First-principles data

When MgNi4Zn8 [No. 139] is calculated with r²SCAN, the volume of the unit cell (Z = 2) is 347.9 Å³.
We ran MS-PBEl on cubic BaSnO3 and found that its unit cell volume is 72.20 Å³ and its number of formula units Z is 1.
We ran r2SCAN+U on MnSiO3 [No. 60] and found that its cell volume (Z = 8) is 466.4 Å³.
When VB3 [No. 166] is calculated with r²SCAN, the unit cell volume (hexagonal axes, Z = 6) is 186.4 Å³.
When CsGaSe2 [C2/c] is calculated with SevenNet-l3i5+D3(BJ) (machine-learned potential), the volume of the conventional unit cell is 546.6 Å³ and the number of atoms in the cell is 16.
When NbTaV2Se8 [No. 2] is calculated with PET-OMat-S (machine-learned potential), the conventional cell volume is 256.7 Å³ and the number of formula units Z is 1.
We ran PBEsol on Y4Si3GeO14 [No. 6] and found that its cell volume V is 285.0 Å³, its number of formula units Z is 1 and its volume per atom is 12.95 Å³.
We ran PBEsol on Ta3W2Mo [Cmmm] and found that its volume of the conventional unit cell is 395.1 Å³ and its number of formula units Z is 4.
We ran r²SCAN on SrAu8Bi3 [No. 160] and found that its volume of the conventional unit cell (hexagonal axes, 36 atoms) is 789.5 Å³.
When TiNb2Cu [No. 166] is calculated with r²SCAN, the volume of the conventional unit cell (hexagonal axes, 24 atoms) is 385.9 Å³.
When Co5AuAgIn5 [No. 8] is calculated with PBEsol, the unit cell volume (24 atoms) is 414.5 Å³.
When Y2Mn3FeSi4 [No. 115] is calculated with PET-OMat-S (machine-learned potential), the unit cell volume (Z = 1) is 154.8 Å³.
We ran r2SCAN+rVV10 on Ag2ZnTeI2 [No. 156] and found that its unit-cell volume (Z = 1) is 191.9 Å³.
When Cr2PtCu [P4/mmm] is calculated with HSE12, the conventional cell volume is 58.49 Å³ and the number of atoms in the cell is 4.
When Pt5In [No. 12] is calculated with r2SCAN-L, the cell volume V is 195.9 Å³ and the number of formula units Z is 2.
When Ta2NbC3 [No. 139] is calculated with PET-OMAD-S (machine-learned potential), the unit-cell volume is 131.6 Å³, the number of formula units Z is 2 and the volume per atom is 10.97 Å³.
We ran r²SCAN on La2CdCuSi2 [No. 187] and found that its volume of the unit cell is 140.3 Å³, its number of atoms in the cell is 6 and its volume per atom is 23.38 Å³.
When VS [No. 186] is calculated with r²SCAN, the unit cell volume (4 atoms) is 82.15 Å³.
We ran r2SCAN+rVV10 on Tl4Cu3AgS4 [No. 121] and found that its unit cell volume is 507.4 Å³ and its number of formula units Z is 2.
We ran LDA on Ca4GeSe5 [No. 79] and found that its unit cell volume (20 atoms) is 479.7 Å³.
We ran r²SCAN on TbFe2B2 [No. 139] and found that its volume of the unit cell is 120.0 Å³ and its number of formula units Z is 2.
We ran PBEsol on Zr3W3C5 [No. 8] and found that its conventional cell volume (22 atoms) is 269.5 Å³.
When ordered SrSe0.8Te0.2 [No. 87] is calculated with PBEsol, the volume of the conventional unit cell is 620.2 Å³ and the number of atoms in the cell is 20.
We ran r²SCAN on Li2ScTlS2Se2 [No. 1] and found that its unit cell volume is 200.4 Å³ and its number of formula units Z is 1.